{"compound": "KHfTe2", "space_group": "R3m", "method": "r²SCAN", "conventional cell volume (hexagonal axes) [Å³]": 374.0, "number of atoms in the cell": 12}
{"compound": "UCuGa", "space_group": "P63/mmc", "method": "TM", "conventional cell volume [Å³]": 100.7, "number of atoms in the cell": 6}
{"compound": "rhombohedral ordered PbS0.5Se0.5", "space_group": "R-3m, #166", "method": "GGA-PBE", "conventional cell volume (hexagonal axes) [Å³]": 342.3, "number of atoms in the cell": 12}
{"compound": "tetragonal Ir4Mg3W", "space_group": "P4/mmm, #123", "method": "r²SCAN", "conventional cell volume (Z = 1) [Å³]": 118.2}
{"compound": "NiH", "space_group": "Fm-3m", "method": "GGA-PBEsol", "conventional cell volume (Z = 4) [Å³]": 49.45}
{"compound": "monoclinic C6MoNb3Ta4", "space_group": "Pm, #6", "method": "r²SCAN", "conventional cell volume [Å³]": 170.9, "number of atoms in the cell": 14}
{"compound": "monoclinic AlAsGaP", "space_group": "Cc, #9", "method": "r²SCAN", "conventional cell volume [Å³]": 345.1, "number of formula units Z": 4}
{"compound": "tetragonal Cl4Cu2F2Tl3", "space_group": "I4/mmm, #139", "method": "r²SCAN", "conventional cell volume (22 atoms) [Å³]": 519.9}
{"compound": "hexagonal AgAlTi", "space_group": "P63/mmc, #194", "method": "HSE", "conventional cell volume [Å³]": 99.15, "number of formula units Z": 2}
{"compound": "triclinic C14H14N4O6", "space_group": "P-1, #2", "method": "r2SCAN+D3(BJ)", "conventional cell volume [Å³]": 329.4, "number of formula units Z": 1}
{"compound": "tetragonal CsH2Li", "space_group": "P4/mmm, #123", "method": "r²SCAN", "conventional cell volume [Å³]": 81.36, "number of formula units Z": 1, "volume per atom [Å³]": 20.34}
{"compound": "monoclinic ordered Hf2.5Zr0.5C2", "space_group": "C2/m, #12", "method": "r²SCAN", "conventional cell volume [Å³]": 300.6, "number of atoms in the cell": 20}